Simulation summary

## FrSF5 (Pnma)
r²SCAN results
energy above the convex hull: 0.0 meV atom⁻¹
volumetric mass density: 4.18 g cm⁻³
formation energy E_f calculated with spin–orbit coupling (SOC): -2.117 eV per atom

## Eu6IO12 (R-3)
r²SCAN results
worst-axis resistivity scaling figure of merit ρ0 × λ: 187 ×10⁻¹⁶ Ω m²
current spin polarisation P: 100 %